DFT results

HfZr2NiIr2Ga3 in Amm2 by DFT (r2SCAN) → stiffness matrix element C11 179 GPa, stiffness matrix element C12 154 GPa, stiffness matrix element C13 149 GPa, stiffness matrix element C22 275 GPa, stiffness matrix element C23 110 GPa, stiffness matrix element C33 281 GPa
Sc10Tl4O3 in I4/mmm by the bands' velocities (r²SCAN, with PBEsol's spin-orbit correction) → unscreened free-carrier plasma energy (r2SCAN meta-GGA, any SOC correction included) 2.03 eV